Simulation summary

Sr3Ag8In3 in C2/m, monoclinic was studied in DFT-r2SCAN, where its unit-cell volume equals 665.0 Å³, its number of atoms in the cell equals 28 and its volume per atom equals 23.75 Å³.

Within DFT-HSE06, Cu5Fe in Cmmm, orthorhombic is found to have a unit cell volume (12 atoms) of 148.5 Å³ and a volume per atom of 12.37 Å³.

Within DFT-r2SCAN, ZrFeP in Pnma, orthorhombic is found to have a volume of the conventional unit cell (12 atoms) of 174.7 Å³.

Within PET-MAD-S 1.6 (machine-learned potential), Rb2NaZnF6 in Fm-3m, cubic is found to have a unit-cell volume of 592.9 Å³ and a number of atoms in the cell of 40.

NaAgCuAuS2 in Fddd, orthorhombic was studied in DFT-r2SCAN, where its unit cell volume equals 1894 Å³, its number of atoms in the cell equals 96 and its volume per atom equals 19.73 Å³.

Within PW91, PbZnS2 in R-3m is found to have a volume of the unit cell (hexagonal axes) of 255.9 Å³ and a number of atoms in the cell of 12.

Within r2SCAN+rVV10, Na7Mg8CdOF23 in Pm is found to have a conventional cell volume (40 atoms) of 439.2 Å³.

RaBi2O6 in P-31m, trigonal was studied in DFT-HSE06, where its unit cell volume (Z = 1) equals 162.0 Å³.

ZrWN2 in P-6m2 was studied in DFT-r2SCAN, where its unit cell volume equals 44.54 Å³ and its number of formula units Z equals 1.

LaCoAs in I41md was studied in SevenNet-l3i5 (machine-learned potential), where its unit cell volume equals 248.2 Å³ and its number of atoms in the cell equals 12.

ordered Cd0.5Zn0.5Se in Cm, monoclinic was studied in PET-OMAD-S+D3(BJ) (machine-learned potential), where its volume of the conventional unit cell (16 atoms) equals 389.3 Å³.

Within DFT-PBEsol, LaCeY6Ag4 in I4/mmm, tetragonal is found to have a unit cell volume (24 atoms) of 612.5 Å³.

Within GFN1-xTB (tight binding), Cu7Si in Fm-3m is found to have a conventional cell volume (32 atoms) of 445.6 Å³ and a volume per atom of 13.92 Å³.

Ti2MoSi6 in C222, orthorhombic was studied in DFT-PBEsol, where its volume of the unit cell equals 244.4 Å³ and its number of formula units Z equals 2.

Within TM, ZnSc2SnN4 in I-4, tetragonal is found to have a volume of the conventional unit cell (Z = 2) of 224.8 Å³.

ScPtAu7 in Imm2, orthorhombic was studied in DFT-PBEsol, where its unit cell volume (Z = 2) equals 304.7 Å³.

Within DFT-PBE, LaBr2Cl in Pm is found to have a conventional cell volume (8 atoms) of 244.3 Å³.

MgCu2SiTe2S2 in Pmn21, orthorhombic was studied in DFT-HSE06, where its unit-cell volume equals 367.8 Å³, its number of formula units Z equals 2 and its volume per atom equals 22.99 Å³.

Within DFT-PBE, Zr3SiC4 in P-43m is found to have a unit-cell volume of 120.3 Å³ and a number of formula units Z of 1.

Within DFT-r2SCAN, Cs2GeCl3Br in Fmm2, orthorhombic is found to have a unit cell volume (Z = 4) of 989.6 Å³.

CsAlH2 in Cmcm, orthorhombic was studied in DFT-HSE06, where its unit-cell volume (16 atoms) equals 385.0 Å³.

Fe2(S2)(SO4)2·22H2O in P-1, triclinic was studied in r2SCAN+rVV10, where its cell volume (80 atoms) equals 692.0 Å³.

Eu2STe in P4/mmm was studied in MACE-MPA-0 (machine-learned potential), where its cell volume V equals 122.0 Å³ and its number of formula units Z equals 1.

Within r2SCAN+rVV10, SnS2 in P63/mmc, hexagonal is found to have a unit cell volume (Z = 2) of 154.9 Å³.